- InCdCe (P3̄m1): DFT (r2SCAN) bulk modulus B0 54 GPa
- V₆PbO₁₁ (Cc): r2SCAN+U bulk modulus B0 167 GPa
- LaCaTe₂ (R3̄m): r2SCAN+rVV10 bulk modulus B0 50 GPa
- PdRh₃₆Ni₂₃La₁₂ (P6̄m2): DFT (r2SCAN) bulk modulus B0 176 GPa
- Mo₃Fe₂NaO₁₂ (P1̄): r2SCAN+U bulk modulus B0 45 GPa
- SiS (Pnma): DFT (r2SCAN) bulk modulus B0 26 GPa
- Y2MnRh4Ge3 (P-4m2): DFT (r2SCAN) bulk modulus B0 146 GPa
- AlBe₂CuS₄ (I4̄): DFT (r2SCAN) bulk modulus B0 94 GPa